Computed values

When Al6As5Sb (P-4m2) is calculated with DFT-r2SCAN, the unit cell volume is 286.8 Å³ and the number of formula units Z is 1.

When Sc2NiP (Amm2) is calculated with r2SCAN+rVV10, the cell volume is 132.5 Å³, the number of formula units Z is 2 and the volume per atom is 16.56 Å³.

We ran rev-vdW-DF2 on Pt4Br7F9 (Pm) and found that its volume of the conventional unit cell is 367.2 Å³ and its number of atoms in the cell is 20.

We ran DFT-r2SCAN on B20 PdGa and found that its conventional cell volume is 118.2 Å³, its number of atoms in the cell is 8 and its volume per atom is 14.78 Å³.

When Hf4GeC3 (P63/mmc) is calculated with DFT-r2SCAN, the unit-cell volume (16 atoms) is 226.9 Å³.

We ran DFT-r2SCAN on SrPd4Si2 (P42/mnm) and found that its unit cell volume is 237.6 Å³ and its number of atoms in the cell is 14.

We ran DFT-r2SCAN on Fe2Ir3 (R-3m) and found that its unit cell volume (hexagonal axes, 15 atoms) is 202.7 Å³.

When Hf3TaPt4Si4 (Pm) is calculated with PET-OMAD-S (machine-learned potential), the volume of the unit cell (Z = 1) is 186.4 Å³.

We ran DFT-r2SCAN on Mg2Ga (P-62m) and found that its unit cell volume is 177.5 Å³ and its number of atoms in the cell is 9.

When CaMo2O2(PO4)2 (C2/c) is calculated with r2SCAN+U, the unit cell volume is 720.0 Å³ and the number of atoms in the cell is 60.

When Mg2ZnCd2HgTe6 (Cm) is calculated with DFT-HSE06, the unit cell volume (Z = 2) is 809.1 Å³.

We ran PBE+D3(BJ) on HAsTe3 (R-3) and found that its unit cell volume (hexagonal axes, Z = 6) is 681.8 Å³.

When fcc YH3 is calculated with AM05, the unit-cell volume is 133.3 Å³ and the number of atoms in the cell is 16.

When PdAu2 (C2/m) is calculated with DFT-HSE06, the cell volume V is 199.6 Å³, the number of formula units Z is 4 and the volume per atom is 16.64 Å³.

We ran DFT-HSE06 on HgAl4P4Te (R3m) and found that its cell volume V (hexagonal axes, Z = 3) is 682.6 Å³.

We ran DFT-PBEsol on InGaSbAs (Cm) and found that its cell volume V is 682.9 Å³, its number of formula units Z is 6 and its volume per atom is 28.45 Å³.